First-principles data

r²SCAN with spin–orbit coupling predicts that ZnCaSrSb2 [Cmc2_1] (remark: The undoped crystal's own electrons and holes change the coefficient by 10 μV/K or more up to 10¹⁹ per cm³ at 600 K and up to 10¹⁹ at 900 K, and the second set's often at heavier doping and lower temperature too. Those values, of which some even have their sign reversed, hang on the gap, and on giving electrons and holes the same relaxation time. r2SCAN usually makes a gap too narrow. HSE06 gives these bands a gap of 0.42 eV) has a thermopower S (undoped, T = 600 K) of -35 μV K⁻¹ and a thermopower S (undoped, T = 900 K) of -37 μV K⁻¹.
r²SCAN with spin–orbit coupling predicts that HgAg2SiTe2Se2 [C2] (remark: The undoped crystal's own electrons and holes change the coefficient by 10 μV/K or more up to 10¹⁸ per cm³ at 600 K and up to 10¹⁹ at 900 K, and the second set's often at heavier doping and lower temperature too. Those values, of which some even have their sign reversed, hang on the gap, and on giving electrons and holes the same relaxation time. r2SCAN usually makes a gap too narrow. HSE06 gives these bands a gap of 0.88 eV) has a thermopower S (undoped, T = 300 K) of -465 μV K⁻¹, a thermopower S (undoped, T = 600 K) of -281 μV K⁻¹ and a thermopower S (undoped, T = 900 K) of -218 μV K⁻¹.
HSE06 with spin–orbit coupling gives Sr4Bi2O [I4mm] an intrinsic Seebeck coefficient along the a axis at 600 K of -54 μV K⁻¹, an intrinsic Seebeck coefficient along the a axis at 900 K of -40 μV K⁻¹, an intrinsic Seebeck coefficient along the c axis at 600 K of -45 μV K⁻¹ and an intrinsic Seebeck coefficient along the c axis at 900 K of 17 μV K⁻¹.
HSE06 with spin–orbit coupling gives Al2Sr3Ge4 [C2/m] a Seebeck coefficient α without doping (third most conductive axis, T = 300 K) of -58 μV K⁻¹, a Seebeck coefficient α without doping (third most conductive axis, T = 600 K) of -55 μV K⁻¹ and a Seebeck coefficient α without doping (third most conductive axis, T = 900 K) of -56 μV K⁻¹.
r²SCAN with spin–orbit coupling predicts that Sn2ZnBeAs4 [I-42m] (remark: The undoped crystal's own electrons and holes change the coefficient by 10 μV/K or more up to 10¹⁸ per cm³ at 600 K and up to 10¹⁹ at 900 K, and the second set's often at heavier doping and lower temperature too. Those values, of which some even have their sign reversed, hang on the gap, and on giving electrons and holes the same relaxation time. r2SCAN usually makes a gap too narrow. HSE06 gives these bands a gap of 0.73 eV) has a thermopower S (undoped, T = 300 K) of -246 μV K⁻¹, a thermopower S (undoped, T = 600 K) of -203 μV K⁻¹ and a thermopower S (undoped, T = 900 K) of -158 μV K⁻¹.
r²SCAN with spin–orbit coupling predicts that LiZnSb [F-43m] (remark: The undoped crystal's own electrons and holes change the coefficient by 10 μV/K or more up to 10¹⁸ per cm³ at 900 K, and the second set's often at heavier doping and lower temperature too. Those values hang on the gap, and on giving electrons and holes the same relaxation time. r2SCAN usually makes a gap too narrow. HSE06 gives these bands a gap of 1.17 eV) has a thermopower S (undoped, T = 600 K) of -14 μV K⁻¹ and a thermopower S (undoped, T = 900 K) of -47 μV K⁻¹.
r²SCAN with spin–orbit coupling predicts that In2Ba7Se6F8 [C2/m] has a thermopower S (undoped, T = 900 K) of -772 μV K⁻¹.
HSE06 with spin–orbit coupling gives HgAg2SiS4 [Pmn2_1] an intrinsic Seebeck coefficient along the a axis at 900 K of -476 μV K⁻¹, a Seebeck coefficient S_b of the undoped material at 900 K of -720 μV K⁻¹ and an intrinsic Seebeck coefficient along the c axis at 900 K of -784 μV K⁻¹.
r²SCAN with spin–orbit coupling gives La2OTe2 [Ibam] (remark: The undoped crystal's own electrons and holes change the coefficient by 10 μV/K or more up to 10¹⁸ per cm³ at 600 K and up to 10¹⁹ at 900 K, and the second set's often at heavier doping and lower temperature too. Those values, of which some even have their sign reversed, hang on the gap, and on giving electrons and holes the same relaxation time. r2SCAN usually makes a gap too narrow. HSE06 gives these bands a gap of 0.59 eV) an intrinsic Seebeck coefficient along the c axis at room temperature of 59 μV K⁻¹, an intrinsic Seebeck coefficient along the c axis at 600 K of 13 μV K⁻¹ and an intrinsic Seebeck coefficient along the c axis at 900 K of -11 μV K⁻¹.
r²SCAN with spin–orbit coupling predicts that HfScAgS4 [Imma] (remark: The undoped crystal's own electrons and holes change the coefficient by 10 μV/K or more up to 10¹⁸ per cm³ at 900 K, and the second set's often at heavier doping and lower temperature too. Those values hang on the gap, and on giving electrons and holes the same relaxation time. r2SCAN usually makes a gap too narrow. HSE06 gives these bands a gap of 1.55 eV) has a thermopower S (undoped, T = 600 K) of -124 μV K⁻¹ and a thermopower S (undoped, T = 900 K) of -72 μV K⁻¹.
r²SCAN with spin–orbit coupling gives Zn2CaSb2 [P-3m1] (remark: The undoped crystal's own electrons and holes change the coefficient by 10 μV/K or more up to 10¹⁹ per cm³ at 300 K, up to 10¹⁹ at 600 K and up to 10²⁰ at 900 K, and the second set's often at heavier doping and lower temperature too. Those values, of which some even have their sign reversed, hang on the overlap, and on giving electrons and holes the same relaxation time. r2SCAN can close a real gap. HSE06 gives these bands a gap of 0.27 eV) an intrinsic Seebeck coefficient along the a axis at room temperature of -110 μV K⁻¹, an intrinsic Seebeck coefficient along the a axis at 600 K of -121 μV K⁻¹, an intrinsic Seebeck coefficient along the a axis at 900 K of -124 μV K⁻¹, an intrinsic Seebeck coefficient along the c axis at room temperature of 188 μV K⁻¹, an intrinsic Seebeck coefficient along the c axis at 600 K of 176 μV K⁻¹ and an intrinsic Seebeck coefficient along the c axis at 900 K of 145 μV K⁻¹.
HSE06 with spin–orbit coupling gives Zn2Sn2SbAs3 [C2] a thermopower S (undoped, T = 300 K) of -518 μV K⁻¹, a thermopower S (undoped, T = 600 K) of -281 μV K⁻¹ and a thermopower S (undoped, T = 900 K) of -192 μV K⁻¹.
r²SCAN with spin–orbit coupling gives Ga4BiAs3 [Amm2] (remark: The undoped crystal's own electrons and holes change the coefficient by 10 μV/K or more up to 10¹⁹ per cm³ at 300 K, up to 10²⁰ at 600 K and up to 10²⁰ at 900 K, and the second set's often at heavier doping and lower temperature too. Those values, of which some even have their sign reversed, hang on the overlap, and on giving electrons and holes the same relaxation time. r2SCAN can close a real gap. HSE06 gives these bands a gap of 0.04 eV) an intrinsic Seebeck coefficient along the a axis at room temperature of 16 μV K⁻¹, an intrinsic Seebeck coefficient along the a axis at 600 K of 20 μV K⁻¹, an intrinsic Seebeck coefficient along the a axis at 900 K of 5 μV K⁻¹, a Seebeck coefficient S_b of the undoped material at room temperature of -14 μV K⁻¹, a Seebeck coefficient S_b of the undoped material at 600 K of -76 μV K⁻¹ and a Seebeck coefficient S_b of the undoped material at 900 K of -116 μV K⁻¹.
r²SCAN with spin–orbit coupling gives Bi2Co2NbSc [Pmn2_1] (remark: The undoped crystal's own electrons and holes change the coefficient by 10 μV/K or more up to 10¹⁹ per cm³ at 900 K, and the second set's often at heavier doping and lower temperature too. Those values hang on the gap, and on giving electrons and holes the same relaxation time. HSE06 gives these bands a gap of 1.01 eV) an intrinsic Seebeck coefficient along the a axis at 600 K of 368 μV K⁻¹, an intrinsic Seebeck coefficient along the a axis at 900 K of 186 μV K⁻¹, a Seebeck coefficient S_b of the undoped material at 600 K of -725 μV K⁻¹, a Seebeck coefficient S_b of the undoped material at 900 K of -393 μV K⁻¹, an intrinsic Seebeck coefficient along the c axis at 600 K of -196 μV K⁻¹ and an intrinsic Seebeck coefficient along the c axis at 900 K of -265 μV K⁻¹.
r²SCAN with spin–orbit coupling predicts that alpha-WSi2 (remark: The undoped crystal's own electrons and holes change the coefficient by 10 μV/K or more up to 10²⁰ per cm³ at 300 K, up to 10²¹ at 600 K and up to 10²¹ at 900 K, and the second set's often at heavier doping and lower temperature too. Those values, of which some even have their sign reversed, hang on the overlap, and on giving electrons and holes the same relaxation time. HSE06 gives these bands no gap) has a thermopower S (undoped, T = 300 K) of -1 μV K⁻¹, a thermopower S (undoped, T = 600 K) of -1 μV K⁻¹ and a thermopower S (undoped, T = 900 K) of 0 μV K⁻¹.
HSE06 with spin–orbit coupling predicts that Ba3Si4 [P4_2/mnm] has a thermopower S (undoped, T = 300 K) of -209 μV K⁻¹, a thermopower S (undoped, T = 600 K) of -173 μV K⁻¹ and a thermopower S (undoped, T = 900 K) of -180 μV K⁻¹.